Simulation summary

formula; symmetry; method; result
Sr₂Sb₂O₅; P2₁/m; r²SCAN; "volume of the unit cell (18 atoms) 329.6 Å³; volume per atom 18.31 Å³"
SrSi₂; P4/nmm; r²SCAN; "unit cell volume 142.7 Å³; number of atoms in the cell 6; volume per atom 23.78 Å³"